{"compound": "Mg2NiPd", "space_group": "Fm-3m", "method": "DFT-PBEsol", "conventional cell volume (16 atoms) [Å³]": 234.2}
{"compound": "tetragonal CuCd2AlS4", "space_group": "I-4", "method": "DFT-r2SCAN", "cell volume V (16 atoms) [Å³]": 345.0}
{"compound": "CdSnSSe", "space_group": "P-6m2", "method": "DFT-HSE06", "volume of the conventional unit cell [Å³]": 192.5, "number of atoms in the cell": 8, "volume per atom [Å³]": 24.06}
{"compound": "CaCu5-type SrPt5", "method": "DFT-PBE", "unit-cell volume (6 atoms) [Å³]": 114.6, "volume per atom [Å³]": 19.10}
{"compound": "monoclinic V2CdCl6", "space_group": "C2/m", "method": "r2SCAN+D3(BJ)", "remark": "not the ground state", "unit-cell volume [Å³]": 408.9, "number of atoms in the cell": 18}
{"compound": "orthorhombic AcPdSn", "space_group": "Pnma", "method": "DFT-r2SCAN", "volume of the unit cell (Z = 4) [Å³]": 317.0}
{"compound": "monoclinic RbNpSn2Br8", "space_group": "P2/m", "method": "r2SCAN+U", "volume of the conventional unit cell (Z = 1) [Å³]": 457.7, "volume per atom [Å³]": 38.14}
{"compound": "monoclinic Nb3Cr", "space_group": "C2/m", "method": "DFT-HSE06", "volume of the unit cell (8 atoms) [Å³]": 130.6, "volume per atom [Å³]": 16.32}
{"compound": "trigonal Li2SnF6 (lithium hexafluorostannate)", "space_group": "P-31m", "method": "r2SCAN+D3(BJ)-ATM", "conventional cell volume [Å³]": 94.61, "number of atoms in the cell": 9, "volume per atom [Å³]": 10.51}
{"compound": "monoclinic CsRbCu2BrCl3", "space_group": "Cm", "method": "DFT-r2SCAN", "cell volume [Å³]": 454.4, "number of atoms in the cell": 16, "volume per atom [Å³]": 28.40}
{"compound": "AuCd-type MoIr", "method": "PET-MAD-S 1.6 (machine-learned potential)", "unit-cell volume (Z = 2) [Å³]": 59.14}
{"compound": "Co4Se4BrCl3", "space_group": "P1", "method": "rVV10", "remark": "doubtful: it relaxed to a cell whose proportions differ from the given one's by over 8%", "unit cell volume [Å³]": 237.7, "number of atoms in the cell": 12}
{"compound": "tetragonal K2NaAu2", "space_group": "P4_2/mnm", "method": "DFT-r2SCAN", "unit cell volume (Z = 4) [Å³]": 595.8}
{"compound": "cubic ZnAg", "space_group": "Fd-3m", "method": "DFT-HSE06", "unit-cell volume (32 atoms) [Å³]": 520.9, "volume per atom [Å³]": 16.28}
{"compound": "VIr", "space_group": "C2/m", "method": "MACE-MPA-0 (machine-learned potential)", "unit-cell volume [Å³]": 55.28, "number of formula units Z": 2}
{"compound": "monoclinic AlTaO4 (aluminium tantalate)", "space_group": "C2/m", "method": "DFT-r2SCAN", "volume of the conventional unit cell (24 atoms) [Å³]": 282.0}
{"compound": "γ-silver sulfide iodide", "method": "DFT-r2SCAN", "volume of the unit cell (hexagonal axes, 15 atoms) [Å³]": 354.4}
{"compound": "Ag2InGaO4", "space_group": "P2/m", "method": "DFT-PBEsol", "volume of the conventional unit cell (8 atoms) [Å³]": 106.0}
{"compound": "tetragonal Mg4Cu4AsP3", "space_group": "I4mm", "method": "MACE-MPA-0 (machine-learned potential)", "cell volume [Å³]": 373.6, "number of formula units Z": 2, "volume per atom [Å³]": 15.57}
{"compound": "monoclinic LiTi2V2O6", "space_group": "C2", "method": "DFT-r2SCAN", "unit cell volume (22 atoms) [Å³]": 213.4}
{"compound": "NaNb3O8", "space_group": "Ibam", "method": "DFT-r2SCAN", "conventional cell volume (Z = 4) [Å³]": 535.2}
{"compound": "SnHfO3", "space_group": "R-3c", "method": "DFT-r2SCAN", "cell volume V (hexagonal axes, 30 atoms) [Å³]": 409.4}
{"compound": "orthorhombic Tl2Cd3Te4", "space_group": "Ibam", "method": "r2SCAN+rVV10", "conventional cell volume (Z = 4) [Å³]": 1203, "volume per atom [Å³]": 33.43}
{"compound": "2H-AuAlO2", "method": "PBE+D3(BJ)+U", "cell volume V (Z = 2) [Å³]": 89.43}